## Cs2 Cu1 O4 V1 (C2/m, no. 12), temperature: 300
Boltzmann equation in the hybrid HSE06 results
mean width of the phonons, as a share of their frequency, at 300 K by the Boltzmann equation in HSE06: 21.84 %

## Al4 Ca3 Si2 (P6̄2m, no. 189)
DFT (r2SCAN) results
unscreened plasma energy of free electrons: 3.93 eV
least unscreened plasma energy over polarisations: 3.49 eV
lowest plasmon: 14.06 eV
sunlight absorbed by an opaque piece: 42 %
daylight through a 10 nm film: 18 %
width of hyperbolic range: 0.00 eV

## Ir2 Mo1 Ti3 (Cmmm, no. 65), (100) surface plane, 10.9 Å film
N12 results
work function: 4.3 eV

## Al2 Os1 Y1 (Cmcm, no. 63), (010) surface plane
RPBE results
remark: on (010), next to Al, Os and Y
barrier to splitting gaseous N2 in RPBE: 0.57 eV
barrier to splitting adsorbed N2 in RPBE: 1.13 eV
transition-state energy for splitting N2 in RPBE: 0.57 eV
energy of N2's fragments side by side in RPBE: -1.11 eV